Calculated properties

Ru5Si3 (Pbam, orthorhombic), H_i defect by r²SCAN => binding energy Eb of one inserted H atom -0.42 eV, ΔV on adding one H atom 3.9 Å³, change in the cell's net magnetic moment due to a single hydrogen interstitial 0.00 Bohr magnetons
Ir8Zn4GaSi3 (I4/mmm, tetragonal), H_i defect by r²SCAN => binding energy Eb of one inserted H atom -1.47 eV, ΔV on adding one H atom 4.7 Å³, change in the cell's net magnetic moment due to a single hydrogen interstitial 0.00 Bohr magnetons